First-principles data

PBE predicts that ZrCrN2 (P4/mmm) (remark: another spin order may be lower) has a total spin moment per formula unit of 2.89 μB.

r²SCANh predicts that karrooite (MgTi2O5) (Cmcm) has a total spin moment of 0.00 μB per formula unit.

r2SCAN predicts that Y7As3Se6 (R-3) has a total magnetic moment of 0.00 μB per formula unit.

r2SCAN gives LuCu2ScO4 (P-3m1) a net moment m per formula unit of 0.00 μ_B.